Computed values

| Formula | Space group | Case | Method | Remark | Result | lab value |
|---|---|---|---|---|---|---|
| TiNiIr2 | #65 | spin-orbit: if heavy | the Boltzmann equation for a metal (r2SCAN, scaled by Ziman's formula, with PBEsol's spin-orbit correction) | - | Ziman resistivity ρ_e-ph at T = 77 K (r²SCAN plus SOC correction, if any) 3.38 uOhm cm | - |
| (001) Sc2CoGe2 surface | #12 | - | r2SCAN meta-GGA | - | work function 3.76 eV | - |
| BaAgScSe2S | Cmcm | (011) surface, ending in Ag over SeS, from the bulk band edges | HSE06 hybrid DFT | - | surface electron affinity (EA) 3.50 eV | - |
| Ta5Ge3C | #193 | - | r2SCAN meta-GGA | - | 2p-projected electron count per C site in the occupied bands 3.3; DOS-weighted average of E − E_F over occupied C 2p states -4.81 eV | - |
| sillimanite (Al2SiO5) | #62 | - | r2SCAN meta-GGA | - | electronic contribution to the dielectric constant 2.74; ionic part of the relative permittivity 4.24; n 1.66; birefringence 0.018; normal-incidence reflectance below the band gap 0.061; electronic polarizability volume 7.28 Å³ per formula unit | refractive index 1.65 (sillimanite, average index), size of the birefringence 0.02 (sillimanite, at 589 nm, gamma minus alpha) |
| Yb5Pd2 | #15 | - | r2SCAN meta-GGA | - | C44 25.4 GPa; C55 28.1 GPa; C66 16.1 GPa; C15 0.3 GPa; C25 -1.9 GPa; C35 0.8 GPa | - |
| Cr6GaP | #200 | - | MS1 | - | V/N 11.2 Å3/atom | - |
| Cu2ZrTeSeS | #12 | - | r2SCAN meta-GGA | - | one-dimensional r.m.s. amplitude of vibration of copper atoms at 0 K 0.051 Å; one-dimensional r.m.s. amplitude of vibration of zirconium atoms at 0 K 0.039 Å; one-dimensional r.m.s. amplitude of vibration of tellurium atoms at 0 K 0.037 Å; one-dimensional r.m.s. amplitude of vibration of selenium atoms at 0 K 0.043 Å; one-dimensional r.m.s. amplitude of vibration of sulfur atoms at 0 K 0.051 Å | - |
| Fe3Ni2Rh3 | Immm | - | r2SCAN meta-GGA | - | Fermi-level DOS projected onto Fe 3d orbitals (per eV per Fe atom) 0.33; Fermi-level DOS projected onto Ni 3d orbitals (per eV per Ni atom) 0.49; Fermi-level DOS projected onto Rh 4d orbitals (per eV per Rh atom) 0.20 | - |
| Li4NiOsO6 | #5 | - | r2SCAN+U | - | E_above_hull 4 meV per atom; density ρ 5.83 g cm⁻³; formation energy E_f calculated with spin–orbit coupling (SOC) -1.798 eV per atom | - |
| HfNbRu2 | #51 | - | r2SCAN meta-GGA | - | nearest-neighbour Nb–Ru distance 2.72 Å; nearest-neighbour Hf–Ru distance 2.74 Å | - |
| HfNiAuAl | #164 | - | r2SCAN meta-GGA | metallic, and in good metals electrons carry most of the heat | bulk-to-shear modulus ratio 2.15; longitudinal sound velocity 4.69 km/s; transverse elastic wave velocity v_t 2.51 km/s; Debye-averaged speed of sound 2.81 km/s; Debye temperature 330 K; κ_L,min 0.84 W/mK | - |
| BaAu2GeS4 | I222 | at 300 K | r2SCAN+rVV10 | - | third-order force as a percentage of the second-order force for classical thermal displacements 20; 4ph percentage of the scattering rate of heat-carrying modes 12; percentage of κ_lat carried by phonon coherences 5 | - |
| BaSrMgMoO6 | #216 | - | DD-PBE0 | - | calculated VBM–CBM gap 3.96 eV | - |
| Fe5GaGe2 | #139 | - | r2SCAN meta-GGA | - | shear modulus 59.3 GPa; Young's modulus 155 GPa; ν 0.31; density ρ 7.98 g cm⁻³; inverse volume compressibility 134 GPa; elastic anisotropy (universal index) 1.1 | - |
| Ti2AlC | R-3m | - | r2SCAN meta-GGA | - | mean Bader effective charge Q_B of Ti 1.45 e; mean Bader effective charge Q_B of Al -0.85 e; mean Bader effective charge Q_B of C -2.06 e | - |